DFT results

Calculations on AgCrS$_{4}$Ti (I2$_{1}$2$_{1}$2$_{1}$) with r2SCAN (remark: may be too low, without LO-TO splitting) yield a phonon cutoff frequency of 394 cm⁻¹.

With r2SCAN+U, we obtain for F$_{5}$GeV (C2/c) an effective mass of holes at 11° to the bc-plane normal of 1.8 mₑ, a hole effective mass along b of 9.4 mₑ and a hole effective mass at 11° from the c axis of 22 mₑ.

With r2SCAN, we obtain for NbNiSb (Pnma) a modulus of the nickel nuclear quadrupole coupling e²Qq/h of 5.70 MHz, a max. NQR freq. (Ni) of 2.98 MHz, a V$_{zz}$ at the Sb nucleus of 6.76 ×10²¹ V/m², a η$_{Q}$(Sb) of 0.01, a modulus of the antimony nuclear quadrupole coupling e²Qq/h of 88.7 MHz and a max. NQR freq. (Sb) of 26.6 MHz.

With r2SCAN+rVV10, we obtain for an orthorhombic MgTe$_{2}$O$_{5}$(110)/loellingite FeAs$_{2}$(010) stack a work of separation of 0.72 J/m^2, a shortest distance across the interface of 2.02 Å and an interfacial dipole of 0.14 eV.